Within r2SCAN meta-GGA, Zr₄Rh in Cc is found to have an E_hull of 93 meV atom⁻¹, an energy of cohesion of 5.90 eV atom⁻¹, a Fermi-level density of states of 0.91 per eV per atom, a bare Sommerfeld coefficient of 10.70 mJ/(mol K²) and a ρ of 7.39 g/cm³.
Hf₂PtAl₂ in P4/mbm was studied in r2SCAN meta-GGA, where its E_hull equals 59 meV atom⁻¹, its energy of cohesion equals 5.92 eV atom⁻¹, its Fermi-level density of states equals 0.32 per eV per atom, its bare Sommerfeld coefficient equals 3.80 mJ/(mol K²), its ρ equals 11.35 g/cm³ and its formation energy E_f calculated with spin–orbit coupling (SOC) equals -0.802 eV atom⁻¹.
CrNb₄S₈ in P6₃/mmc was studied in r2SCAN meta-GGA, where its E_hull equals 0.0 meV atom⁻¹, its energy of cohesion equals 5.38 eV atom⁻¹, its Fermi-level density of states equals 0.26 per eV per atom, its bare Sommerfeld coefficient equals 7.9 mJ/(mol K²) and its ρ equals 4.83 g/cm³.
Within r2SCAN meta-GGA, Sc₂GeSe in Pmmn is found to have an E_hull of 8 meV atom⁻¹, an energy of cohesion of 5.03 eV atom⁻¹, a Fermi-level density of states of 0.15 per eV per atom, a bare Sommerfeld coefficient of 1.36 mJ/(mol K²) and a ρ of 4.80 g/cm³.
Within r2SCAN meta-GGA, MgPt9Al2 in P4/mmm is found to have an E_hull of 12 meV atom⁻¹, an energy of cohesion of 5.69 eV atom⁻¹, a Fermi-level density of states of 0.73 per eV per atom, a bare Sommerfeld coefficient of 20.6 mJ/(mol K²), a ρ of 17.08 g/cm³ and a formation energy E_f calculated with spin–orbit coupling (SOC) of -0.658 eV atom⁻¹.
Np6PuO12 in P-1 was studied in r2SCAN+U, where its E_hull equals 14 meV atom⁻¹, its Fermi-level density of states equals 0.47 per eV per atom, its bare Sommerfeld coefficient equals 21.3 mJ/(mol K²), its ρ equals 10.48 g/cm³ and its N(EF) including spin-orbit coupling equals 0.57 per eV per atom.
Within r2SCAN meta-GGA, Ti₂VZn₂ in C2/m is found to have an E_hull of 70 meV atom⁻¹, an energy of cohesion of 3.54 eV atom⁻¹, a Fermi-level density of states of 0.69 per eV per atom, a bare Sommerfeld coefficient of 8.15 mJ/(mol K²) and a ρ of 6.08 g/cm³.
Ni₃Au₂Ga₂ in R3̄m was studied in r2SCAN meta-GGA, where its E_hull equals 81 meV atom⁻¹, its energy of cohesion equals 3.97 eV atom⁻¹, its Fermi-level density of states equals 0.54 per eV per atom, its bare Sommerfeld coefficient equals 8.89 mJ/(mol K²), its ρ equals 12.1 g/cm³ and its formation energy E_f calculated with spin–orbit coupling (SOC) equals -0.194 eV atom⁻¹.